According to r²SCAN, intermetallic BaPdAg2Ga4 (R-3m) has a L* (CIELAB colour) of 81, a CIELAB a* of 2, a CIELAB b* of 3 and a chroma (C*ab) of 4.